DFT results

At the RPBE+U level, GdScO3 (space group Pnma) (remark: other calculations of this phase find no net moment) shows a net moment per formula unit of 7.0 μB.
At the r2SCANh level, Li₅BaYCdBi₂Sb₂ (space group No. 156) shows a magnetic moment per formula unit of 0.00 μB.